Calculated properties

Task: estimate the r²SCAN+rVV10 result for As2Se3 in C2/m.
Answer: magnetic moment 0.00 μB/formula unit

Q: What does DFT (r2SCAN) give for Mg2ZrAu in C2/m?
A: The magnetic moment is 0.00 μB/formula unit.

Q: What does DFT (r2SCAN) give for Pd2Nb in I4/mmm, No. 139?
A: The magnetic moment is 0.00 μB/formula unit.

Q: What does DFT (r2SCAN) give for CrSrF6 in R-3m, No. 166 (remark: another spin order may be lower)?
A: The magnetic moment is 2.0 μB/formula unit.